According to SevenNet-0 (machine-learned potential), Eu₃GaO (space group Pm3̄m) has a volume of the conventional unit cell of 122.4 Å³ and a number of formula units Z of 1.
According to r2SCAN+rVV10, InGe2SbTe5 (space group P3m1) has a unit cell volume (Z = 1) of 267.5 Å³.
At the r2SCAN+rVV10 level, C₇H₆ClNO (space group P2₁/c) shows a unit cell volume of 655.4 Å³ and a number of formula units Z of 4.
At the DFT-PBEsol level, Y6Sc2O (space group Fm-3m) shows a unit-cell volume (Z = 4) of 925.4 Å³.
At the r2SCAN+U level, LaCrF₇ (space group P2₁/c) shows a unit-cell volume (36 atoms) of 541.4 Å³.
At the MACE-MPA-0 (machine-learned potential) level, Hg₂Mg₃ZnSe₆ (space group P1) shows a unit-cell volume of 333.0 Å³ and a number of atoms in the cell of 12.
According to DFT (r2SCAN), Li₄Rh₆PtGe₆ (space group Im3̄m) has a unit-cell volume of 512.7 Å³ and a number of atoms in the cell of 34.
According to DFT (LDA), anatase-type ZrO₂ has a unit cell volume (12 atoms) of 166.8 Å³.
At the OFR2 level, ZrW₂N₃ (space group R32) shows a volume of the conventional unit cell (hexagonal axes) of 386.5 Å³ and a number of formula units Z of 6.
At the PET-MAD-S 1.6 (machine-learned potential) level, CdAt₃ (space group C2) shows a unit cell volume of 740.5 Å³, a number of formula units Z of 4 and a volume per atom of 46.28 Å³.
At the AM05 level, AlB2-type TbB₂ shows a conventional cell volume (3 atoms) of 35.79 Å³.
According to MACE-MPA-0 (machine-learned potential), ordered Mg₀.₇₅Zn₀.₂₅S (space group P6̄m2) has a volume of the unit cell (8 atoms) of 168.5 Å³.
At the rVV10 level, Au₂SiS₃ (space group Cmc2₁) shows a conventional cell volume of 557.0 Å³ and a number of formula units Z of 4.
According to SevenNet-l3i5 (machine-learned potential), InTiF₄ (space group P4̄3m) has a volume of the unit cell of 184.3 Å³ and a number of formula units Z of 1.
According to MACE-MPA-0 (machine-learned potential), Ca₂ScTaO₆ (space group Fm3̄m) has a unit cell volume (40 atoms) of 527.8 Å³ and a volume per atom of 13.20 Å³.
At the DFT-PBEsol level, CaSn2Sb2 (space group P21/m) shows a volume of the unit cell of 269.2 Å³, a number of formula units Z of 2 and a volume per atom of 26.92 Å³.
According to DFT-PBE, KSnF₃ (space group Pm3̄m) has a unit cell volume (Z = 1) of 103.9 Å³.
At the DFT-PBEsol level, Ag₂InAlSe₄ (space group I4̄) shows a volume of the unit cell (16 atoms) of 410.1 Å³.
According to rVV10, ordered W₀.₅Mo₀.₅Se₂ (space group R3m) has a unit cell volume (hexagonal axes, 18 atoms) of 384.1 Å³ and a volume per atom of 21.34 Å³.
At the SCAN level, Cu3Au-type TaIr₃ shows a unit cell volume of 57.12 Å³ and a number of formula units Z of 1.
According to PET-OMat-S+D3(BJ) (machine-learned potential), In₃AsSb₂ (space group Pmm2) has a unit-cell volume of 393.6 Å³, a number of atoms in the cell of 12 and a volume per atom of 32.80 Å³.
At the DFT (r2SCAN) level, K2PdO3 (space group C2/m) shows a cell volume V of 337.1 Å³ and a number of atoms in the cell of 24.
At the MACE-MPA-0 (machine-learned potential) level, ordered W₀.₅Mo₀.₅N (space group R3) shows a unit cell volume (hexagonal axes, 36 atoms) of 357.6 Å³.
According to DFT-PBE, Pt₂Ge (space group I4/mmm) has a cell volume V (Z = 2) of 102.5 Å³.
At the DFT (r2SCAN) level, KGdF₄ (space group P6̄) shows a unit cell volume (18 atoms) of 252.2 Å³.
According to DFT-PBE, Cu has a cell volume of 48.11 Å³ and a number of atoms in the cell of 4.
At the r2SCAN+D3(BJ) level, CrCuSi₂Te₆ (space group R3) shows a conventional cell volume (hexagonal axes, Z = 3) of 807.8 Å³.
At the PET-MAD-S 1.6 (machine-learned potential) level, Ga2Al3N2As3 (space group R3m) shows a unit-cell volume (hexagonal axes, 30 atoms) of 528.1 Å³ and a volume per atom of 17.60 Å³.
At the HISS level, Mg₃Sc₄Al (space group P4/mmm) shows a cell volume V of 177.5 Å³, a number of atoms in the cell of 8 and a volume per atom of 22.18 Å³.
At the r2SCAN+rVV10 level, TlS (space group Pnma) shows a conventional cell volume of 425.1 Å³ and a number of atoms in the cell of 16.
According to DFT-PBEsol, Ni₃Au₂Bi (space group P6̄m2) has a volume of the unit cell (6 atoms) of 98.87 Å³ and a volume per atom of 16.48 Å³.
According to DFT-PBEsol, LaNi2Ge2 (space group I4/mmm) has a unit cell volume of 169.2 Å³ and a number of atoms in the cell of 10.